According to DFT-r2SCAN, double perovskite Ca₂MgWO₆ has a lattice thermal conductivity along a at 300 K by the Boltzmann equation in r2SCAN of 5.09 W/(m K), a lattice thermal conductivity along b at 300 K by the Boltzmann equation in r2SCAN of 4.67 W/(m K), a lattice thermal conductivity along c at 300 K by the Boltzmann equation in r2SCAN of 5.26 W/(m K), a free path beyond which half of the heat is carried at 300 K by the Boltzmann equation in r2SCAN of 36.5 nm, a mean lattice thermal conductivity with one isotope of each element at 300 K by the Boltzmann equation in r2SCAN of 5.12 W/(m K) and a share of the heat-carrying phonons' scattering that is by four-phonon collisions at 300 K by the Boltzmann equation in r2SCAN of 6.7 %.
At the r2SCAN+rVV10 level, Zn2SiTe4 [I-42m] shows a lattice thermal conductivity along a at 300 K by the Boltzmann equation in r2SCAN of 4.73 W/(m K), a lattice thermal conductivity along b at 300 K by the Boltzmann equation in r2SCAN of 4.73 W/(m K), a lattice thermal conductivity along c at 300 K by the Boltzmann equation in r2SCAN of 6.83 W/(m K), a free path beyond which half of the heat is carried at 300 K by the Boltzmann equation in r2SCAN of 104.8 nm, a mean lattice thermal conductivity with one isotope of each element at 300 K by the Boltzmann equation in r2SCAN of 5.55 W/(m K) and a share of the heat-carrying phonons' scattering that is by four-phonon collisions at 300 K by the Boltzmann equation in r2SCAN of 9.0 %.
At the DFT-r2SCAN level, Tb2PbTe [I41/amd] (remark: without scattering by electrons; metallic, and in good metals electrons carry most of the heat; the lattice part leaves out scattering by electrons, so may be too high) shows a lattice thermal conductivity along a at 300 K by the Boltzmann equation in r2SCAN of 15.61 W/(m K), a lattice thermal conductivity along b at 300 K by the Boltzmann equation in r2SCAN of 15.61 W/(m K), a lattice thermal conductivity along c at 300 K by the Boltzmann equation in r2SCAN of 10.16 W/(m K), a mean lattice thermal conductivity with one isotope of each element at 300 K by the Boltzmann equation in r2SCAN of 13.92 W/(m K) and a lattice thermal conductivity in its best direction at 300 K by the Boltzmann equation in r2SCAN of 15.61 W/(m K).
At the DFT-r2SCAN level, Lu2MoO6 [C2/c] shows a lattice thermal conductivity along a at 300 K by the Boltzmann equation in r2SCAN of 2.42 W/(m K), a lattice thermal conductivity along b at 300 K by the Boltzmann equation in r2SCAN of 2.21 W/(m K), a lattice thermal conductivity along c at 300 K by the Boltzmann equation in r2SCAN of 3.03 W/(m K), a free path beyond which half of the heat is carried at 300 K by the Boltzmann equation in r2SCAN of 18.5 nm, a mean lattice thermal conductivity with one isotope of each element at 300 K by the Boltzmann equation in r2SCAN of 2.60 W/(m K) and a share of the heat-carrying phonons' scattering that is by four-phonon collisions at 300 K by the Boltzmann equation in r2SCAN of 6.2 %.